When cubic NaCl(110) with a cubic LuPd(110) overlayer is calculated with r²SCAN+rVV10 with HSE06 band edges (remark: this method failed a lab check: a barrier's change between two metals on one substrate), the ΦBn is 1.10 eV and the ΦBp is 5.59 eV.